Calculations on ZnPdMgSc in F4̄3m with r2SCAN yield an interband ε2 at 0.5 eV of 95, an interband ε2 at 0.75 eV of 52, an interband ε2 at 1 eV of 20, an interband ε2 at 1.25 eV of 9.9, an interband ε2 at 1.5 eV of 7.1 and an interband ε2 at 2 eV of 5.0.
Calculations on Pt₂Pd₃Sb in Cmmm with r2SCAN yield an interband ε2 at 0.5 eV of 80, an interband ε2 at 0.75 eV of 46, an interband ε2 at 1 eV of 47, an interband ε2 at 1.25 eV of 43, an interband ε2 at 1.5 eV of 36 and an interband ε2 at 2 eV of 22.
Calculations on Hf3ZrSi2 in Fmm2 with r2SCAN yield an interband ε2 at 0.5 eV of 49, an interband ε2 at 0.75 eV of 30, an interband ε2 at 1 eV of 26, an interband ε2 at 1.25 eV of 23, an interband ε2 at 1.5 eV of 22 and an interband ε2 at 2 eV of 18.
Calculations on PtPd₅Hf₂ in Pbam with r2SCAN yield an interband ε2 at 0.5 eV of 2.7, an interband ε2 at 0.75 eV of 2.2, an interband ε2 at 1 eV of 5.3, an interband ε2 at 1.25 eV of 10, an interband ε2 at 1.5 eV of 14 and an interband ε2 at 2 eV of 31.
With r2SCAN, we obtain for Mg2Pd3Au2 in C2/m an interband ε2 at 0.5 eV of 75, an interband ε2 at 0.75 eV of 32, an interband ε2 at 1 eV of 20, an interband ε2 at 1.25 eV of 15, an interband ε2 at 1.5 eV of 13 and an interband ε2 at 2 eV of 12.
Calculations on Zn₅Rh₃ in Cmmm with r2SCAN yield an interband ε2 at 3 eV of 9.1 and an interband ε2 at 5 eV of 10.
Calculations on PuICl in P3m1 with r2SCAN+rVV10 yield an interband ε2 at 0.5 eV of 25, an interband ε2 at 0.75 eV of 6.9, an interband ε2 at 1 eV of 2.8, an interband ε2 at 1.25 eV of 2.6, an interband ε2 at 1.5 eV of 2.3 and an interband ε2 at 2 eV of 1.6.
With r2SCAN, we obtain for NiAu in P4/nmm an interband ε2 at 0.5 eV of 107, an interband ε2 at 0.75 eV of 74, an interband ε2 at 1 eV of 49, an interband ε2 at 1.25 eV of 38, an interband ε2 at 1.5 eV of 26 and an interband ε2 at 2 eV of 14.
Calculations on In₉Ir₂Ca in P6/mmm with r2SCAN yield an interband ε2 at 3 eV of 16 and an interband ε2 at 5 eV of 6.5.
Calculations on Y2NiAl2 in Immm with r2SCAN yield an interband ε2 at 0.5 eV of 45, an interband ε2 at 0.75 eV of 33, an interband ε2 at 1 eV of 35, an interband ε2 at 1.25 eV of 27, an interband ε2 at 1.5 eV of 20 and an interband ε2 at 2 eV of 16.
Calculations on Fe₄HfSc in F4̄3m with r2SCAN yield an interband ε2 at 0.5 eV of 34, an interband ε2 at 0.75 eV of 46, an interband ε2 at 1 eV of 56, an interband ε2 at 1.25 eV of 33, an interband ε2 at 1.5 eV of 30 and an interband ε2 at 2 eV of 31.
With r2SCAN+rVV10, we obtain for LaSe₂ in P4/nmm an interband ε2 at 3 eV of 3.3 and an interband ε2 at 5 eV of 9.4.
Calculations on Ga₉NiSm₂Ge₂ in P4/nmm with r2SCAN yield an interband ε2 at 0.5 eV of 101, an interband ε2 at 0.75 eV of 83, an interband ε2 at 1 eV of 51, an interband ε2 at 1.25 eV of 42, an interband ε2 at 1.5 eV of 36 and an interband ε2 at 2 eV of 32.
With r2SCAN, we obtain for Ir₇Ni₂Sr₃ in R3̄m an interband ε2 at 0.5 eV of 79, an interband ε2 at 0.75 eV of 63, an interband ε2 at 1 eV of 54, an interband ε2 at 1.25 eV of 46, an interband ε2 at 1.5 eV of 42 and an interband ε2 at 2 eV of 32.
With r2SCAN, we obtain for Mg₃GeN in Pm3̄m an interband ε2 at 3 eV of 4.7 and an interband ε2 at 5 eV of 10.
With r2SCAN, we obtain for TiMoRe in Cmcm an interband ε2 at 3 eV of 27 and an interband ε2 at 5 eV of 18.
Calculations on PdTeSe₂ in P2/c with r2SCAN yield an interband ε2 at 0.5 eV of 72, an interband ε2 at 0.75 eV of 46, an interband ε2 at 1 eV of 38, an interband ε2 at 1.25 eV of 31, an interband ε2 at 1.5 eV of 28 and an interband ε2 at 2 eV of 17.
Calculations on RuNpBa₂O₆ in Fm3̄m with r2SCAN+U yield an interband ε2 at 3 eV of 0.72 and an interband ε2 at 5 eV of 4.5.
Calculations on Al₂₀Cr₂Ce in Fd3̄m with r2SCAN yield an interband ε2 at 3 eV of 19 and an interband ε2 at 5 eV of 7.8.
With r2SCAN, we obtain for AgHf₄Si₄ in C2/m an interband ε2 at 3 eV of 14 and an interband ε2 at 5 eV of 12.
Calculations on GaIr₄Y₂Si₃ in P4̄m2 with r2SCAN yield an interband ε2 at 0.5 eV of 51, an interband ε2 at 0.75 eV of 31, an interband ε2 at 1 eV of 36, an interband ε2 at 1.25 eV of 23, an interband ε2 at 1.5 eV of 20 and an interband ε2 at 2 eV of 18.
With r2SCAN, we obtain for GaRuZrSc in P4mm an interband ε2 at 0.5 eV of 13, an interband ε2 at 0.75 eV of 29, an interband ε2 at 1 eV of 34, an interband ε2 at 1.25 eV of 35, an interband ε2 at 1.5 eV of 34 and an interband ε2 at 2 eV of 29.
Calculations on Sn₄CuPt₃Ba₂ in P4̄m2 with r2SCAN yield an interband ε2 at 3 eV of 6.6 and an interband ε2 at 5 eV of 8.1.
With r2SCAN, we obtain for Pt₉Ta₂Mg in P4/mmm an interband ε2 at 3 eV of 28 and an interband ε2 at 5 eV of 7.9.